Simulation summary

Crystal & Symmetry & Method & Result \\
\hline
Ti$_4$AsN$_3$ & #194 & r2SCAN & reflectance at a wavelength of 450 nm 54 %; reflectance at a wavelength of 550 nm 66 %; reflectance at a wavelength of 633 nm 69 %; reflectance at a wavelength of 650 nm 70 % \\
BaSrGa2 & P4/mmm & r2SCAN & E$_{form}$ -0.4 eV per atom \\